DFT results

formula; space group; functional; calculated lowest direct bandgap including spin-orbit interaction [eV]
K3ScSb2O6; P-3m1; DFT-r2SCAN; 3.33
SbP2O7; Pna2_1; DFT-r2SCAN; 3.08
Ruddlesden-Popper barium orthoplumbate; I4/mmm; DFT-r2SCAN; 2.25
K3SrIn3I8; R-3m; r2SCAN+rVV10; 3.00
CsTlY2Se4; P-6m2; r2SCAN+rVV10; 2.59
Rb2TlGaF6; Fm-3m; DFT-r2SCAN; 5.24
AgBi(CO3)2; C2/c; DFT-r2SCAN; 2.85
BaAg2SiTe2Se2; Fmm2; r2SCAN+rVV10; 0.82